Simulation summary

hybrid DFT (HSE06) run on MgBeSe2 (I-42d) finished: net magnetic moment = 0.00 μB per formula unit
DFT (PBE) run on Al8Cr6In8Ir7 (Fmm2) finished: total magnetic moment = 0.00 μB per formula unit
DFT (r2SCAN) run on AlCo4Fe2Si (R-3m) finished: total magnetic moment per formula unit = 11.00 μB
DFT (r2SCAN) run on Nb2Sb3O8(BO3) (P-1) finished: magnetic moment per formula unit = 0.00 μB
r2SCAN+rVV10 run on BaAg3Al2 (P6/mmm) finished: net magnetic moment = 0.00 μB per formula unit
DFT (r2SCAN) run on GdNi2 (Fd-3m) finished: net magnetic moment = 7.06 μB/formula unit
DFT (PBE) run on I2Pd2Te (P-6m2) finished: net magnetic moment = 0.00 μB/formula unit
r2SCANh run on Cu9Al27As18TeSe17 (Pmm2) finished: net magnetic moment = 0.00 μB/formula unit